Formula & Symmetry & Theory & Result \\
\hline
RbMnCrSe3 & P21/m & DFT-r2SCAN & mean field temperature 858 K; Curie Weiss temperature -1090 K; fastest magnon speed 31 km/s; slowest magnon speed 3.9 km/s \\
Ba6Fe25S27 & P-4m2 & DFT-r2SCAN & mean field temperature 1040 K; magnon bandwidth 316 meV; spin wave stiffness 374 meV Å² \\
RhNiAg2F8 & P2/m & DFT-r2SCAN & mean field temperature 102 K; Curie Weiss temperature 102 K; magnon bandwidth 88 meV \\
Sr2CoCuN & P4/mmm & DFT-r2SCAN & mean field temperature 789 K; Curie Weiss temperature -660 K \\